Calculations on Cd3MgO4 in Amm2 with PBEsol yield a cell volume of 252.1 Å³ and a number of formula units Z of 2.
Calculations on Pb4Se3S in Pm-3m with PBEsol yield a cell volume of 222.6 Å³, a number of formula units Z of 1 and a volume per atom of 27.82 Å³.
Calculations on CuBaAs in I41md with PBEsol yield a cell volume (12 atoms) of 287.3 Å³.
With r²SCAN, we obtain for Ta5Ga3 in I4/mcm a cell volume (32 atoms) of 530.2 Å³.
With r²SCAN, we obtain for MoRu12 in Im-3 a cell volume (Z = 2) of 369.4 Å³.
With MACE-MPA-0 (machine-learned potential), we obtain for GeZr2O6 in Immm a cell volume of 193.6 Å³ and a number of atoms in the cell of 18.
Calculations on Cu2Au4Ba3 in C2/m with PBEsol yield a cell volume of 468.0 Å³ and a number of atoms in the cell of 18.
With r2SCAN+rVV10, we obtain for SnInF3 in P21/m a cell volume of 183.0 Å³ and a number of formula units Z of 2.
Calculations on BeCs4P2 in R-3m with r2SCAN+rVV10 yield a cell volume (hexagonal axes) of 831.2 Å³ and a number of formula units Z of 3.
With PET-OMAD-S (machine-learned potential), we obtain for RbCs3Se2 in P-4m2 a cell volume of 276.9 Å³ and a number of atoms in the cell of 6.
Calculations on Pt2FeZr in C2/m with r²SCAN yield a cell volume (Z = 2) of 125.3 Å³ and a volume per atom of 15.67 Å³.
With r2SCAN+rVV10, we obtain for Sn2CuAg2 in I4mm a cell volume (10 atoms) of 194.6 Å³.